When NaSrSb [P-62m] is calculated with BEEF-vdW, the total spin moment per formula unit is 0.00 μB. We ran LDA on Mn2CoNi [P4/mmm] and found that its total spin moment per formula unit is 8.32 μB. We ran r²SCAN on BaH2 [P63/mmc] and found that its total spin moment per formula unit is 0.00 μB. We ran MS2 on MgCuF4 [P2_1/c] and found that its total spin moment per formula unit is 1.00 μB. When CeLaCu4 [F-43m] is calculated with GGA-PBEsol (remark: another spin order may be lower), the total spin moment per formula unit is 0.88 μB. We ran r²SCAN on Cu3Au-type Ni3Pt and found that its total spin moment per formula unit is 2.85 μB. We ran r²SCAN on ScMoSi [Pnma] and found that its total spin moment per formula unit is 0.00 μB. We ran r²SCAN on K2CoMnO4 [I-4] and found that its total spin moment per formula unit is 0.00 μB. We ran r²SCAN on Mg2AlNbO6 [R3] and found that its total spin moment per formula unit is 0.00 μB. When Ag2GeSeS2 [Cmc2_1] is calculated with HSE06+D3, the total spin moment per formula unit is 0.00 μB. When V2Zn5Pt [C222] is calculated with HSE (remark: another spin order may be lower), the total spin moment per formula unit is 4.54 μB. We ran r²SCAN on KPdO2(NO3) [P3] and found that its total spin moment per formula unit is 0.00 μB. When WMn2B4 [Imm2] is calculated with r²SCAN, the total spin moment per formula unit is 5.29 μB. When MoFe2GaN [P4/mmm] is calculated with r²SCAN, the total spin moment per formula unit is 4.06 μB. When PdP2H2 [P2_1/c] is calculated with r²SCAN+rVV10, the total spin moment per formula unit is 0.00 μB. When NaLiFe2Sn4O12 [C2] is calculated with HSE, the total spin moment per formula unit is 0.00 μB. When Pt9Si [P4/nmm] is calculated with r²SCAN, the total spin moment per formula unit is 0.00 μB. We ran r²SCAN on MgZrTi2C [P4/mmm] and found that its total spin moment per formula unit is 0.00 μB. We ran r²SCAN on HgTiS2 [P6_3/mmc] and found that its total spin moment per formula unit is 0.00 μB. We ran r²SCAN+U+rVV10 on Mn2GeSi4O12 [C2] and found that its total spin moment per formula unit is 0.00 μB. When La3MgN [Pm-3m] is calculated with r²SCAN, the total spin moment per formula unit is 0.00 μB. When L12 Ni3Fe is calculated with r²SCAN, the total spin moment per formula unit is 5.28 μB. When MgHf4MoN6 [C2/m] is calculated with r²SCAN (remark: the magnetic order is undecided), the total spin moment per formula unit is 0.13 μB. When C14 Laves phase TiFe2 [P63/mmc] is calculated with LDA, the total spin moment per formula unit is 1.20 μB. We ran r²SCAN on MgTe [Pnnm] and found that its total spin moment per formula unit is 0.00 μB. We ran GGA-PBEsol on Mn2Fe3Sn3 [Pmmm] (remark: another spin order may be lower) and found that its total spin moment per formula unit is 10.56 μB. When CaZn2Sb2 [P-3m1] is calculated with r²SCAN+rVV10, the total spin moment per formula unit is 0.00 μB. When TaNiCo4 [F-43m] is calculated with r²SCAN+rVV10 (remark: another spin order may be lower), the total spin moment per formula unit is 6.20 μB. When Mn4AuSn5 [P4/mmm] is calculated with r²SCAN (remark: another spin order may be lower), the total spin moment per formula unit is 13.20 μB. We ran BLYP on V2Fe3Pt3 [Pmmm] (remark: doubtful) and found that its total spin moment per formula unit is 3.64 μB. We ran r²SCAN on BiRuO4 [Pc] and found that its total spin moment per formula unit is 0.00 μB. When EuIr4C4 [P4_2/nmc] is calculated with PBE+U (remark: another spin order may be lower), the total spin moment per formula unit is 6.96 μB.